compound; space group; theory; remark; result; measured
DyAl; #57; r2SCAN meta-GGA; -; "interband ε2 (0.5 eV) 66; interband ε2 (0.75 eV) 48; interband ε2 (1 eV) 42; interband ε2 (1.25 eV) 31; interband ε2 (1.5 eV) 30; interband ε2 (2 eV) 19"; -
Pd2As; #36; r2SCAN meta-GGA; -; "reflectance (450 nm) 55 %; reflectance (550 nm) 55 %; reflectance (633 nm) 59 %; reflectance (650 nm) 60 %"; -
ScFe2Si2; #139; r2SCAN meta-GGA; -; "states at the Fermi level per eV per atom of its element (Sc 3d) 0.45; states at the Fermi level per eV per atom of its element (Fe 3d) 0.42; states at the Fermi level per eV per atom of its element (Si 3p) 0.15"; -
PbCl2-type SnCl2; -; AM05; it relaxed far from the starting structure; theoretical least direct gap 3.00 eV; band gap = 3.9 eV